First-principles data

As2In2TeZn (space group Pmn2_1)
functional: r²SCAN
magnetic moment: 0.00 μB per formula unit

InTe2 (space group Pmma)
functional: r2SCAN+rVV10
total spin moment: 0.00 μB/formula unit

ClILi2 (space group P3m1)
functional: r²SCAN
net moment per formula unit: 0.00 μB

MoTe4V (space group P-6m2)
functional: PBE
total magnetic moment: 0.87 μB per formula unit

AuB2CoEr (space group I-4m2)
functional: PBEsol
remark: another spin order may be lower
net magnetic moment: 2.67 μB per formula unit

CrIr3 (space group Pm-3m)
functional: r²SCAN
total spin moment: 1.38 μB per formula unit

AuLa3Mg3Ni2 (space group P-6)
functional: r²SCAN
net moment: 0.00 μB/formula unit

TaSe5 (space group Cmcm)
functional: r2SCAN+D4
total spin moment: 0.00 μB/formula unit

Eu6Ga4Pt13 (space group Im-3m)
functional: PBE+U
remark: another spin order may be lower
net moment per formula unit: 42.14 μB

AsMnPt5 (space group P4/mmm)
functional: BEEF-vdW
magnetic moment: 4.56 μB per formula unit

SrSc3As3 (space group P4/mmm)
functional: r²SCAN
remark: the magnetic order is undecided
magnetic moment: 0.10 μB/formula unit

As4Fe3NiSr2 (space group Ccce)
functional: r²SCAN
magnetic moment: 0.00 μB/formula unit

AuCuIrNi5 (space group Immm)
functional: v2-sregTM
remark: doubtful; another spin order may be lower
magnetic moment: 2.60 μB per formula unit

Al3Ge2Pt6Si (space group P2_1)
functional: PBEsol
total magnetic moment per formula unit: 0.00 μB

AuIrO4 (space group C2/m)
functional: r2SCAN+rVV10
remark: the magnetic order is undecided
net magnetic moment per f.u.: 0.35 Bohr magnetons

BeLa3S7V (space group P6_3)
functional: r²SCAN
magnetic moment: 2.00 μB/formula unit

B7N9Si2 (space group R3m)
functional: PBE
total spin moment: 0.00 μB per formula unit

Se4TaW (space group P-6m2)
functional: r2SCAN+rVV10
net magnetic moment per f.u.: 0.71 Bohr magnetons

Ag2Mg5 (space group Ibam)
functional: r²SCAN
net moment per formula unit: 0.00 μB

NiPt3Si4 (space group Pm)
functional: r²SCAN
total magnetic moment: 0.00 μB/formula unit

As12Sn3Sr14 (space group R3)
functional: r2SCAN+rVV10
total magnetic moment per formula unit: 0.00 μB

Hg4O4Si (space group I4_1/a)
functional: r²SCAN
total magnetic moment: 0.00 μB per formula unit

AgAl3Co3Cu (space group P4mm)
functional: PBEsol
remark: another spin order may be lower
magnetic moment: 3.46 μB per formula unit

B2F7Tl (space group Pa-3)
functional: r2SCAN0
total spin moment per formula unit: 0.00 μB

KTiW3Si8N16 (space group P-6m2)
functional: r2SCAN+rVV10
total magnetic moment: 0.00 μB/formula unit

Al20ErV2 (space group Fd-3m)
functional: r²SCAN
remark: 4f moments left out
net magnetic moment: 0.00 μB/formula unit

O6Ta2W (space group P4_2/mnm)
functional: r2SCAN+U
magnetic moment: 0.00 μB per formula unit

O6Ti8Yb (space group C2/m)
functional: r²SCAN
remark: the magnetic order is undecided
total magnetic moment: 0.00 μB per formula unit

Al4V (space group Im-3m)
functional: PBEsol
remark: another spin order may be lower
total magnetic moment: 0.98 μB/formula unit

F3TlV (space group P6_3mc)
functional: r²SCAN
net magnetic moment per f.u.: 0.00 Bohr magnetons

InS2Tl3 (space group P31m)
functional: r2SCAN+rVV10
total spin moment per formula unit: 0.00 μB

HgTeTh (space group P4/nmm)
functional: r2SCAN+rVV10
remark: the magnetic order is undecided
magnetic moment: 0.00 μB per formula unit